First-principles data

## tetragonal CsTlTe2Se4 (I-42m, no. 121)
r2SCAN+rVV10 results
Tl–Se nearest-neighbor distance: 2.72 Å
Te–Se nearest-neighbor distance: 2.81 Å
Cs–Se nearest-neighbor distance: 3.52 Å

## tetragonal Mg2NiAu4 (I4/mmm, no. 139)
r2SCAN results
Mg–Au nearest-neighbor distance: 2.77 Å
Ni–Au nearest-neighbor distance: 2.77 Å

## trigonal RbAgCrO4 (P31c, no. 159)
r2SCAN results
Cr–O nearest-neighbor distance: 1.64 Å
Ag–O nearest-neighbor distance: 2.24 Å
Rb–O nearest-neighbor distance: 2.95 Å

## BaCuF6 (R-3m)
r2SCAN results
Cu–F nearest-neighbor distance: 1.81 Å
Ba–F nearest-neighbor distance: 2.90 Å

## tetragonal In2BiSe (I41/amd, no. 141)
r2SCAN+rVV10 results
In–Se nearest-neighbor distance: 2.85 Å
In–Bi nearest-neighbor distance: 3.03 Å

## monoclinic ZrTiIr2As2 (Pm, no. 6)
r2SCAN results
Ti–Ir nearest-neighbor distance: 2.52 Å
Ir–As nearest-neighbor distance: 2.53 Å
Zr–Ir nearest-neighbor distance: 2.62 Å

## tetragonal Sr2AlWO6 (I4/mmm, no. 139)
r2SCAN+U results
W–O nearest-neighbor distance: 1.90 Å
Al–O nearest-neighbor distance: 1.91 Å
Sr–O nearest-neighbor distance: 2.73 Å

## tetragonal Na2SrCoO4 (I-4, no. 82)
r2SCAN+U results
Co–O nearest-neighbor distance: 1.78 Å
Na–O nearest-neighbor distance: 2.28 Å
Sr–O nearest-neighbor distance: 2.54 Å

## Sc3Pt4Sn4 (Immm)
r2SCAN results
Pt–Sn nearest-neighbor distance: 2.62 Å
Sc–Sn nearest-neighbor distance: 3.03 Å

## SrCaPdAg (F-43m)
r2SCAN results
Ca–Pd nearest-neighbor distance: 3.21 Å
Sr–Ag nearest-neighbor distance: 3.21 Å
Sr–Pd nearest-neighbor distance: 3.21 Å

## triclinic CsHg2PuBr8 (P-1, no. 2)
r2SCAN+rVV10 results
Hg–Br nearest-neighbor distance: 2.54 Å
Pu–Br nearest-neighbor distance: 2.85 Å
Cs–Br nearest-neighbor distance: 3.62 Å

## monoclinic Tl3Y2ScS6 (C2/m, no. 12)
r2SCAN+rVV10 results
Sc–S nearest-neighbor distance: 2.62 Å
Y–S nearest-neighbor distance: 2.73 Å
Tl–S nearest-neighbor distance: 3.17 Å